Simulation summary

the strontium titanium vanadium oxide SrTiV2O8 (space group P-3m1) was studied in r2SCAN meta-GGA, where its electron density of states mass equals 2.3 m_e, its effective density of conduction states at 300 K equals 8.6e+19 per cm³, its distance to the next conduction band equals 0.00 eV, its hole mass equals 2.2 m_e, its hole density of states mass equals 4.0 m_e and its effective density of valence states at 300 K equals 2e+20 per cm³.
TmNi2B2C (space group I4/mmm) was studied in r2SCAN meta-GGA, where its mean Bader basin volume (Tm) equals 13.1 Å³, its mean Bader basin volume (Ni) equals 11.7 Å³, its mean Bader basin volume (B) equals 6.4 Å³ and its mean Bader basin volume (C) equals 13.7 Å³.
Within r2SCAN meta-GGA, Y4SbO4I (space group C2/m) is found to have a shear modulus of 39 GPa and a Young's modulus of 100 GPa.
Within r2SCAN with spin–orbit coupling, the barium arsenide BaAs2 (space group Pc) (remark: The undoped crystal's own electrons and holes change the coefficient by 10 μV/K or more up to 10¹⁹ per cm³ at 600 K and up to 10²⁰ at 900 K, and the second set's often at heavier doping and lower temperature too. Those values, of which some even have their sign reversed, hang on the gap, and on giving electrons and holes the same relaxation time. r2SCAN usually makes a gap too narrow. HSE06 gives these bands a gap of 0.82 eV) is found to have a undoped conductivity over relaxation time (300 K) of 0.00010 ×10¹⁸ per Ω m s, a undoped conductivity over relaxation time (600 K) of 0.045 ×10¹⁸ per Ω m s and a undoped conductivity over relaxation time (900 K) of 0.41 ×10¹⁸ per Ω m s.